formula & symmetry & system & functional & result \\
\hline
PbFCl-type praseodymium oxychloride & - & 300 K & r2SCAN & v_median of heat carriers along the axis of smallest κ 1.7 km s⁻¹; κ-weighted median phonon lifetime for transport along the least conductive direction 9.5 ps \\
ordered Sc2Te2.5S0.5 & C2/m & 600 K & r²SCAN+rVV10 & v_median of heat carriers along the axis of smallest κ 1.4 km s⁻¹; κ-weighted median phonon lifetime for transport along the least conductive direction 12 ps \\
AcBrClF & R3m & at 600 K & r²SCAN+rVV10 & median heat-carrier speed in the most thermally conductive direction 1.9 km s⁻¹; median phonon scattering time for heat-carrying modes in the direction of best heat conduction 2.9 ps \\
AlBiO3 & R-3 & 300 K & r²SCAN+rVV10 & v_median of heat carriers along the axis of smallest κ 1.9 km s⁻¹; κ-weighted median phonon lifetime for transport along the least conductive direction 140 ps \\
BBa4Mn3O10 & Amm2 & 300 K & r²SCAN+U & v_median of heat carriers along the axis of smallest κ 1.9 km s⁻¹; κ-weighted median phonon lifetime for transport along the least conductive direction 3.0 ps \\